First-principles data

Cs2ZrSe3 in Cmcm | r2SCAN | volume of the unit cell (Z = 4) 912.2 Å³